Calculated properties

Crystal & Space group & System & Functional & Remark & Result \\
\hline
4H-SiC & P63mc & Cl on C's site next to a vacancy of C & HSE06 & Cl_C–v_C(+5) may not be converged & magnetic moment (q = +5) 0 μB \\
ZnAs2O4 & P42/mbc & - & r2SCAN & - & F_vib(50 K) 61 meV atom⁻¹; F_vib(100 K) 59 meV atom⁻¹; F_vib(200 K) 48 meV atom⁻¹; F_vib(298 K) 28 meV atom⁻¹; F_vib(600 K) -68 meV atom⁻¹; F_vib(1000 K) -251 meV atom⁻¹ \\